Computed values

Ba2GeTe5 [Cm, No. 8], 300 K / r²SCAN+rVV10 / lattice thermal conductivity within one 100 nm grain (a) 0.31 W/(m K) / lattice thermal conductivity within one 100 nm grain (b) 0.47 W/(m K) / lattice thermal conductivity within one 100 nm grain (c) 0.30 W/(m K)
BaGdO3 [Imma, No. 74] / r2SCAN / density 6.80 g/cm³